DFT results

According to r2SCAN+D3(BJ), C4H4N8 (P21/c) (at 6 GPa) (remark: doubtful) has a mean electron effective mass of 1.27 m_e.
According to r2SCAN, F6 La1 Pd1 (Fm3̄m, no. 225) has a mean electron effective mass of 1.20 m_e.
At the r2SCAN level, Ag1 Li1 O6 Pa2 (R3, no. 146) shows a mean electron effective mass of 2.90 m_e.
At the PBEsol level, BaSrMgAs2 (Cmc21) shows a mean electron effective mass of 0.32 m_e.
At the WC level, Cs2 Hg2 Te3 (C2/m, no. 12) (remark: doubtful) shows a mean electron effective mass of 0.14 m_e.
According to r2SCAN, ordered Na₀.₅Li₁.₅TiO₃ (C2/m, no. 12) has a mean electron effective mass of 2.90 m_e.
At the r2SCAN+rVV10 level, F4 Ge1 Zn1 (P1̄, no. 2) shows a mean electron effective mass of 0.74 m_e.
According to r2SCAN, Ge1 N5 Ta1 Tb2 (Cmc2₁, no. 36) has a mean electron effective mass of 0.40 m_e.
At the LDA (VWN) level, Ba2 Ca1 Pb1 Se4 (P2/m, no. 10) (remark: doubtful) shows a mean electron effective mass of 0.45 m_e.
At the r2SCAN+rVV10 level, Rb3GaP2 (Ibam) shows a mean electron effective mass of 0.21 m_e.
According to optB88-vdW, K2TaNbO6 (Cm) (+2% uniaxial strain along [001]) (remark: doubtful) has a mean electron effective mass of 0.60 m_e.
According to r2SCAN+rVV10, C₃₆H₃₈ (P1̄, no. 2) has a mean electron effective mass of 7.90 m_e.
According to PBEsol, Cu1 Rb1 Te1 (P6̄m2, no. 187) has a mean electron effective mass of 0.10 m_e.
According to TASK, Sc5GaN6 (Pmmm) (remark: doubtful) has a mean electron effective mass of 0.32 m_e.
According to PBEsol, YAB (YAl₃B₄O₁₂) (R32, no. 155) has a mean electron effective mass of 1.97 m_e.
According to r2SCAN+U, Cl6 K2 U1 (P1̄, no. 2) has a mean electron effective mass of 31.00 m_e.
According to HSE06 with spin-orbit coupling where it matters, over all directions, In1 Li1 S1 Se1 (P3m1, no. 156) (carriers: electrons) has a mean electron effective mass of 0.40 m_e.
At the MS-PBEl level, ordered KLiSe₀.₅Te₀.₅ (P4mm, no. 99) shows a mean electron effective mass of 0.31 m_e.
According to r2SCAN, Fe1 Se5 Th2 (C2/c, no. 15) has a mean electron effective mass of 5.80 m_e.
At the LDA level, Al5As3Se3 (Pmm2) shows a mean electron effective mass of 0.29 m_e.
At the r2SCAN level, Mg2GaPN4 (Pmn21) shows a mean electron effective mass of 0.32 m_e.
At the HSE06 level, Cs2TaNbO6 (Imm2) shows a mean electron effective mass of 0.95 m_e.
At the r2SCAN level, Mg2 O3 Sr1 (Immm, no. 71) shows a mean electron effective mass of 0.44 m_e.
At the r2SCAN level, CaTeO3 (P21/c) shows a mean electron effective mass of 2.10 m_e.